First-principles data

| Formula | Symmetry | Functional | Volume of the unit cell (9 atoms) [Å³] | Volume per atom [Å³] |
|---|---|---|---|---|
| InMnGaF6 | P312 | GGA-PBEsol | 147.1 | 16.35 |